{"formula": "Hf7ZrO16", "sg": "P1", "xc": "DFT-r2SCAN", "elastic constant (C11) [GPa]": 370, "elastic constant (C12) [GPa]": 176, "elastic constant (C13) [GPa]": 129, "elastic constant (C22) [GPa]": 365, "elastic constant (C23) [GPa]": 129, "elastic constant (C33) [GPa]": 384}
{"formula": "LiO3PuRb", "sg": "P2_1/m, monoclinic", "xc": "DFT-r2SCAN", "volume [Å³ per atom]": 16.9}
{"formula": "Hg4S3Se3Zn2", "sg": "P1, triclinic", "case": "lattice fixed to that of Cd2Hg4Se3S3", "xc": "DFT-PBEsol", "remark": "without LO-TO splitting", "highest zone-center phonon [cm⁻¹]": 259}
{"formula": "BaF2O7Si2Y2", "sg": "P-1, triclinic", "case": "K dopant on a Ba site", "xc": "r2SCAN with HSE06 band edges", "remark": "further charges may be stable", "zero phonon line (electron capture at charge 0) [eV]": 5.57, "relaxation energy (electron capture at charge 0) [eV]": 1.23, "mean phonon energy (electron capture at charge 0) [meV]": 69, "lower bound on the Huang Rhys factor (electron capture at charge 0)": 17.8, "classical barrier to nonradiative capture (electron capture at charge 0) [eV]": 3.84, "emission peak if radiative (electron capture at charge 0) [eV]": 4.34}
{"formula": "CaBi2PtO6", "sg": "R3", "xc": "DFT-r2SCAN", "spontaneous polarisation [μC/cm²]": 82.0, "switching barrier upper bound [meV/atom]": 159, "polar well depth upper bound [meV/atom]": -32.4, "ideal switching field upper bound [MV/cm]": 87.3, "non-polar reference's energy above the crystal [meV/atom]": -32.4}
{"formula": "amorphous Si81Al13B6 oxide", "xc": "r2SCAN+rVV10", "remark": "a learned potential made the glass", "Cahill-Pohl minimum thermal conductivity at 300 K [W/(m K)]": 1.0, "Cahill-Pohl minimum thermal conductivity at high temperature [W/(m K)]": 1.2, "longitudinal speed of sound [km/s]": 5.68, "transverse speed of sound [km/s]": 3.50}
{"formula": "Ag2In7Sr3", "sg": "R-3m, rhombohedral", "xc": "DFT-r2SCAN", "reflectance (450 nm) [%]": 62, "reflectance (550 nm) [%]": 64, "reflectance (633 nm) [%]": 67, "reflectance (650 nm) [%]": 68}
{"formula": "InGa3As4", "sg": "P-43m", "case": "V on Ga's site", "xc": "r2SCAN+rVV10 with HSE06 band edges", "unpaired electrons (charge 0)": 2}
{"formula": "RbAu4Ga4", "sg": "I4/m", "xc": "DFT-r2SCAN", "field gradient Vzz (Rb) [×10²¹ V/m²]": 4.12, "field gradient's asymmetry (Rb)": 0.00, "quadrupole coupling size (Rb) [MHz]": 13.3, "highest NQR line (Rb) [MHz]": 6.65, "field gradient Vzz (Ga) [×10²¹ V/m²]": 4.64, "field gradient's asymmetry (Ga)": 0.55}
{"formula": "hexagonal TaSi2(10-10) with a bcc Ta(110) overlayer", "xc": "r2SCAN+rVV10", "work of separation [J/m²]": 4.89, "shortest distance across [Å]": 2.49, "contact potential [eV]": 0.486}
{"formula": "MoO12Se3Y2", "sg": "P-1, triclinic", "case": "interstitial O", "xc": "r2SCAN with HSE06 band edges", "remark": "further charges may be stable", "transition level above valence band (0/-2) [eV]": 2.51, "transition level below conduction band (0/-2) [eV]": 1.67}
{"formula": "Ba2CsI6K", "sg": "R3, rhombohedral", "xc": "r2SCAN+rVV10", "energy above hull [meV/atom]": 91, "cohesive energy [eV/atom]": 3.37, "density [g/cm³]": 3.74, "formation energy with spin-orbit coupling [eV/atom]": -1.863}